Simulation summary

orthorhombic LiGe2N3 in Cmc21 by DFT-r2SCAN -> VBM shift per unit temperature at 300 K excluding lattice expansion 0.38 meV/K, ZPR_v at fixed lattice constants 209 meV, electron–phonon renormalisation of the valence band maximum at 300 K with fixed lattice parameters 265 meV